Calculated properties

Compound	Symmetry	System	Functional	Result
Se2S	P2/c	-	r²SCAN	theoretical density 3.53 g/cm³; energy above the convex hull of competing phases 49 meV/atom; cohesive energy 2.62 eV atom⁻¹
Cu3MnSe4	I-42m	-	r²SCAN	theoretical density 5.54 g/cm³
MgGa6GeP8	I-42m	-	r²SCAN	theoretical density 3.83 g/cm³; cohesive energy 3.58 eV atom⁻¹
Y5GaTe4	C2/c	-	r²SCAN+rVV10	theoretical density 5.96 g/cm³; energy above the convex hull of competing phases 15 meV/atom; cohesive energy 4.93 eV atom⁻¹; electronic DOS g(E_F) 0.38 per eV per atom
PbBi7O8Cl8	Pm	no spin	HSE06+D3	theoretical density 7.90 g/cm³
n-butane (C4H10)	-	biaxial ε_∥ = -2.4%, (001) plane	HSE06+D3	theoretical density 0.923 g/cm³; average nearest-neighbour interatomic distance 1.093 Å; minimum distance from C to its nearest neighbors 1.091 Å; distance from carbon to the furthest atom in its first coordination sphere 1.096 Å
HgPbSeTe	R3m	-	r²SCAN	theoretical density 6.836 g/cm³; average nearest-neighbour interatomic distance 2.844 Å; a-axis lattice constant 4.430 Å; length of lattice vector c 26.35 Å; mean bond length between the Pb site and its 4 nearest neighbours 3.130 Å
sodium orthoborate	P6_3/m	-	r²SCAN	theoretical density 2.51 g/cm³; energy above the convex hull of competing phases 30 meV/atom; cohesive energy 4.68 eV atom⁻¹